First-principles data

[HSE06 with spin–orbit coupling] AgBiZrS4 (space group Imma), holes: Seebeck coefficient α for a doping density of 1e+18/cm³ at 600 K = 609 μV/K, Seebeck coefficient α for a doping density of 1e+19/cm³ at 600 K = 411 μV/K, Seebeck coefficient α for a doping density of 1e+20/cm³ at 600 K = 222 μV/K, Seebeck coefficient α for a doping density of 1e+21/cm³ at 600 K = 66 μV/K
[r²SCAN] Ti4In3Al intermetallic (space group #123): Ti 3d contribution to N(E_F) in states per eV per Ti atom = 1.03, In 5s contribution to N(E_F) in states per eV per In atom = 0.010, In 5p contribution to N(E_F) in states per eV per In atom = 0.14, Al 3p contribution to N(E_F) in states per eV per Al atom = 0.13
[r²SCAN] Y5Rh2Ir intermetallic (space group #55): EFG V_zz (Rh) = -2.78 ×10²¹ V/m², quadrupole asymmetry parameter for rhodium = 0.67
[r²SCAN] Pd3In7 intermetallic (space group #229), absolute temperature 300 K: size of cubic forces relative to harmonic forces in per cent for classical thermal motion = 24, 100 × τ_4ph⁻¹/τ_total⁻¹ for heat-carrying modes = 7, percentage contribution of tunneling to thermal conductivity = 11